Computed values

We ran DFT-r2SCAN on TlAgMoO5 (No. 15) and found that its n(Tl 6s) per atom summed over filled states is 0.8, its occupied Tl 6s band center relative to the valence band maximum is -5.66 eV, its n(Tl 6p) per atom summed over filled states is 0.7, its occupied Tl 6p band center relative to the valence band maximum is -4.02 eV, its n(Ag 4d) per atom summed over filled states is 9.8 and its occupied Ag 4d band center relative to the valence band maximum is -1.55 eV.
When ordered SeI0.5Br0.5 (No. 15) is calculated with r²SCAN+rVV10, the n(Se 4p) per atom summed over filled states is 4.0, the occupied Se 4p band center relative to the valence band maximum is -3.46 eV, the n(I 5p) per atom summed over filled states is 5.0, the occupied I 5p band center relative to the valence band maximum is -2.40 eV, the n(Br 4p) per atom summed over filled states is 5.1 and the occupied Br 4p band center relative to the valence band maximum is -2.93 eV.
We ran DFT-r2SCAN on Hf4Fe3Ru (No. 123) and found that its n(Hf 5d) per atom summed over filled states is 3.1, its hafnium 5d band centre (filled states only, Fermi level at zero) is -2.40 eV, its n(Fe 3d) per atom summed over filled states is 6.9, its iron 3d band centre (filled states only, Fermi level at zero) is -1.52 eV, its n(Ru 4d) per atom summed over filled states is 7.4 and its ruthenium 4d band centre (filled states only, Fermi level at zero) is -2.68 eV.
When MgSc5N6 (No. 12) is calculated with DFT-r2SCAN, the n(Sc 3d) per atom summed over filled states is 1.4, the scandium 3d band centre (filled states only, Fermi level at zero) is -1.87 eV, the n(N 2p) per atom summed over filled states is 4.3 and the nitrogen 2p band centre (filled states only, Fermi level at zero) is -1.73 eV.
When orthorhombic ZnSiN2 (Pna21) is calculated with DFT-r2SCAN, the n(Zn 3d) per atom summed over filled states is 10, the occupied Zn 3d band center relative to the valence band maximum is -5.06 eV, the n(Si 3p) per atom summed over filled states is 1.1, the occupied Si 3p band center relative to the valence band maximum is -4.78 eV, the n(N 2p) per atom summed over filled states is 4.7 and the occupied N 2p band center relative to the valence band maximum is -3.16 eV.
When Mo6Ni3IrN2 (P21) is calculated with DFT-r2SCAN, the n(N 2p) per atom summed over filled states is 4.0 and the nitrogen 2p band centre (filled states only, Fermi level at zero) is -6.44 eV.
We ran DFT-r2SCAN on Pd8Ga2Te (Immm) and found that its n(Pd 4d) per atom summed over filled states is 9.3, its palladium 4d band centre (filled states only, Fermi level at zero) is -2.82 eV, its n(Ga 4s) per atom summed over filled states is 1.2, its gallium 4s band centre (filled states only, Fermi level at zero) is -7.01 eV, its n(Ga 4p) per atom summed over filled states is 2.1 and its gallium 4p band centre (filled states only, Fermi level at zero) is -3.59 eV.
We ran DFT-r2SCAN on NdRuAsO (P4/nmm) and found that its n(Nd 5d) per atom summed over filled states is 1.4, its neodymium 5d band centre (filled states only, Fermi level at zero) is -4.27 eV, its n(Ru 4d) per atom summed over filled states is 7.5, its ruthenium 4d band centre (filled states only, Fermi level at zero) is -2.34 eV, its n(As 4s) per atom summed over filled states is 1.6 and its arsenic 4s band centre (filled states only, Fermi level at zero) is -11.66 eV.
We ran r²SCAN+rVV10 on Rb2ThBr4Cl2 (No. 12) and found that its n(Rb 4p) per atom summed over filled states is 6.0, its occupied Rb 4p band center relative to the valence band maximum is -9.13 eV, its n(Th 6d) per atom summed over filled states is 2.2, its n(Th 5f) per atom summed over filled states is 0.7, its occupied Th 5f band center relative to the valence band maximum is -0.81 eV and its n(Br 4p) per atom summed over filled states is 5.4.
We ran DFT-r2SCAN on Ti2Pd2Au (No. 63) and found that its n(Ti 3d) per atom summed over filled states is 2.8, its titanium 3d band centre (filled states only, Fermi level at zero) is -2.17 eV, its n(Pd 4d) per atom summed over filled states is 9.2, its palladium 4d band centre (filled states only, Fermi level at zero) is -3.68 eV, its n(Au 5d) per atom summed over filled states is 9.5 and its gold 5d band centre (filled states only, Fermi level at zero) is -5.36 eV.
We ran r²SCAN+rVV10 on CsKGeTeS2 (No. 12) and found that its n(Cs 5p) per atom summed over filled states is 6.0, its occupied Cs 5p band center relative to the valence band maximum is -8.04 eV, its n(K 3p) per atom summed over filled states is 6.0, its occupied K 3p band center relative to the valence band maximum is -13.46 eV, its n(Ge 4s) per atom summed over filled states is 1.2 and its occupied Ge 4s band center relative to the valence band maximum is -9.65 eV.
When HfZn2Ge2 (No. 63) is calculated with DFT-r2SCAN, the n(Hf 5d) per atom summed over filled states is 3.4, the hafnium 5d band centre (filled states only, Fermi level at zero) is -3.24 eV, the n(Zn 3d) per atom summed over filled states is 10, the zinc 3d band centre (filled states only, Fermi level at zero) is -8.47 eV, the n(Ge 4s) per atom summed over filled states is 1.4 and the germanium 4s band centre (filled states only, Fermi level at zero) is -9.28 eV.